compound; space group; system; method; remark; defect formation energy [eV]
Rb2Te5; C2/m, no. 12; neutral rubidium interstitial, 28-atom host supercell, Rb-rich regime; PBEsol+D3(BJ); doubtful: it includes the strain energy of another functional's geometry; -0.94